Simulation summary

FeMg2BiO6 in R3, No. 146 | r²SCAN+U | net spin moment 0.00 μB/atom